First-principles data

r²SCAN + spin-orbit coupling run on Cu2Sr2S3 [C2/m] (remark: The undoped crystal's own electrons and holes change the coefficient by 10 μV/K or more up to 10¹⁸ per cm³ at 900 K, and the second set's often at heavier doping and lower temperature too. Those values hang on the gap, and on giving electrons and holes the same relaxation time. r2SCAN usually makes a gap too narrow. HSE06 gives these bands a gap of 1.84 eV) finished: Seebeck coefficient S of the undoped material at 600 K = -454 μV K⁻¹, Seebeck coefficient S of the undoped material at 900 K = -323 μV K⁻¹
PET-OMat-S (machine-learned potential) run on CoFeCr6B4 [Amm2], (001) biaxial strain, ε = +1.6% finished: volume per atom = 9 Å^3/atom
r²SCAN run on AuNiAs4 [P2_1/c] (remark: metallic, and in good metals electrons carry most of the heat) finished: K/G = 1.90, longitudinal wave speed cL = 4.74 km s⁻¹, sound velocity vT (shear mode) = 2.64 km s⁻¹, average sound speed v_avg = 2.94 km s⁻¹, Debye temperature θD = 334 K, minimum lattice contribution to the thermal conductivity = 0.81 W/(m K)
r²SCAN run on ThZrSb [P4/nmm], (110) surface finished: surface energy per unit area = 1.4 J/m2
r²SCAN run on Ni2Fe3 [Immm] finished: average Bader charge of Fe = 0.24 e, average Bader charge of Ni = -0.36 e
r²SCAN+rVV10 run on CuZr2Si2PSe [P4/nmm] finished: volumetric mass density = 5.91 g cm⁻³, energy relative to the most stable decomposition products = 4 meV/atom, atomization energy per atom = 5.55 eV/atom, electronic DOS g(EF) = 0.12 per eV per atom
GGA-PBEsol run on FeB-type HfSi finished: density of states within about 0.4 eV of the Fermi energy = 0.273 states/eV per atom
r²SCAN run on In4CdAs4Se [R3m] finished: volume per atom = 29 Å^3/atom
r²SCAN+rVV10 run on non-crystalline hafnium tantalum oxide (Ta/(Hf+Ta) = 0.43) (remark: a learned potential made the glass) finished: gravimetric density = 8.440 g cm⁻³, elastic modulus (E) = 117.780 GPa, mean cationic coordination number ⟨CN⟩ = 6.032, average bond distance = 2.049 Å, E_form = -3.391 eV/atom
r²SCAN run on SrGeTeO6 [P312] (remark: signs depend on the cell's orientation) finished: piezoelectric coefficient d14 = -2.2 pC/N, piezoelectric coefficient d22 = -0.8 pC/N
HSE06 + spin-orbit coupling run on alpha-PbF2 [Pnma], electrons finished: maximum PF/τ at 300 K with a Seebeck coefficient of at least 100 μV/K in magnitude = 14 ×10¹⁰ W/(m K² s)
r²SCAN + spin-orbit coupling run on gamma-PdCl2, mobile holes (h⁺) (remark: The undoped crystal's own electrons and holes change the coefficient by 10 μV/K or more up to 10¹⁸ per cm³ at 600 K and up to 10¹⁹ at 900 K, and the second set's often at heavier doping and lower temperature too. Those values, of which some even have their sign reversed, hang on the gap, and on giving electrons and holes the same relaxation time. r2SCAN usually makes a gap too narrow. HSE06 gives these bands a gap of 2.08 eV) finished: maximum power factor divided by relaxation time at 300 K = 9.6 ×10¹⁰ W/(m K² s), maximum power factor divided by relaxation time at 600 K = 25 ×10¹⁰ W/(m K² s), maximum power factor divided by relaxation time at 900 K = 34 ×10¹⁰ W/(m K² s)